Formula	Space group	Case	Method	Remark	Result
orthorhombic GaGd	Cmcm	-	r2SCAN meta-GGA	-	saturation magnetization 1.83 T; spin polarization of the density of states at the Fermi level -16 %
Mg7AlPt4	Imma	far pair	CHGNet 0.3.0 (machine-learned potential)	doubtful: the cell, or its vacuum, may be too small for this result	pair interaction energy (negative = attractive) 0.101 eV
RhCu3Ag2	Amm2	-	r2SCAN meta-GGA	-	DOS near E_F (about ±0.2 eV) 0.342 states/eV per atom
tetragonal Au7Cu11Si2 (001)	P4/mmm	-	r2SCAN meta-GGA	-	surface energy γ 0.97 J m-2
rhombohedral MgTe (magnesium telluride)	R3m	-	r²SCAN+rVV10	-	Pugh's ratio B/G 3.01; v_l 3.84 km s⁻¹; transverse sound velocity 1.84 km s⁻¹; mean sound speed 2.07 km s⁻¹; θ_D 191 K; amorphous limit of the lattice thermal conductivity 0.40 W/mK
KSbCl4	C2/c	-	r²SCAN+rVV10	-	m_e* (DOS) 3.0 m₀; conduction band effective density of states N_c at 300 K 1.3e+20 per cm³; splitting between the lowest and second-lowest conduction bands 0.83 eV; hole effective mass m_p* 1.4 m₀; hole density-of-states effective mass 3.4 m₀; effective density of states for holes at T = 300 K 1.6e+20 per cm³
CuN4H12I4	C2/m	-	r²SCAN+U+rVV10	-	magnitude of e²qQ/h at the N site 2.33 MHz; position of the highest-frequency peak in the nitrogen NQR spectrum 1.77 MHz
Pnma Rb2ZnCl4(001) on P-3m1 SrMg2N2(10-11)	-	-	r²SCAN+rVV10 with HSE06 band edges	-	valence-band edge of Rb2ZnCl4 above that of SrMg2N2 -4.25 eV; conduction-band edge of Rb2ZnCl4 above that of SrMg2N2 -1.23 eV
tetragonal CePbOS2	P4/nmm	-	HSE06 hybrid DFT	-	calculated bandgap 0.00 eV
Hf2ZrNiPd3As4	Pm	-	r²SCAN + spin-orbit coupling	The undoped crystal's own electrons and holes change the coefficient by 10 μV/K or more up to 10²⁰ per cm³ at 300 K, up to 10²¹ at 600 K and up to 10²¹ at 900 K, and the second set's often at heavier doping and lower temperature too. Those values, of which some even have their sign reversed, hang on the overlap, and on giving electrons and holes the same relaxation time. r2SCAN can close a real gap. HSE06 gives these bands no gap	S (undoped, 300 K) -5 uV/K; S (undoped, 600 K) 2 uV/K; S (undoped, 900 K) 1 uV/K
tetragonal PtIr2V3	P4/mmm	-	r2SCAN meta-GGA	-	number of 3d electrons per vanadium atom in filled states 3.9; occupied V 3d band centre relative to E_F -2.02 eV; number of 5d electrons per iridium atom in filled states 7.9; occupied Ir 5d band centre relative to E_F -3.59 eV; number of 5d electrons per platinum atom in filled states 8.9; occupied Pt 5d band centre relative to E_F -4.27 eV
triclinic Co2Mn3CrP6O24	P1	-	r²SCAN+U	-	distance to the convex hull 24 meV per atom; D_calc 3.58 g/cc
HfCrSi	Pnma	wavelength: 555, thickness: 200	PBEsol, for the best-conducting or the mean polarisation	above a zero of ε1 at 0.92 eV that is too damped to count	lowest plasmon energy (best-conducting or mean polarization) 19.02 eV
tetragonal In3CdBa	I-4m2	-	DFT (PBEsol)	without LO-TO splitting	highest Γ-point phonon frequency 163 cm-1
HfTi3O8	P-1	Hf 4f7/2 core level	HSE06 hybrid DFT	-	electron binding energy with the valence band edge E_v taken as zero 13.26 eV
monoclinic W3NbS4Te4	Pm	-	PBEsol+DMFT	-	largest persistent d-electron local moment in the paramagnet 0.109 Bohr magnetons; largest unscreened (instantaneous) d-shell local moment 1.693 Bohr magnetons